* InGaNAs (space group R3m): PBE near-Fermi-level density of states (DOS, window half-width ≈ 0.2 eV) 0.298 states/eV per atom
* C3H3N3Cl4 (space group C2): r2SCAN cell volume per atom 17.2 Å^3/atom
* ScCu4Al6Si2 (space group Immm): r2SCAN net magnetization 0.00 μ_B/atom
* SiTeO4 (space group Pnma): HSE06 net magnetization 0.00 μ_B/atom
* TlAlAs₂O₆ (space group P312, #149): r2SCAN+rVV10 density ρ 5.58 g cm⁻³
* NiCu4Al2 (space group R-3m): PBEsol E_form -0.26 eV/atom
* WRuRhAl (space group P4mm, #99): PET-OMat-S (machine-learned potential) bulk elastic modulus 238 GPa
* ZrMnSn (space group P6̄2m, #189): r2SCAN density ρ 7.26 g cm⁻³, energy above the convex hull of competing phases -23 meV per atom, crystal binding energy relative to isolated atoms 4.49 eV/atom, density of states at the Fermi energy 0.28 per eV per atom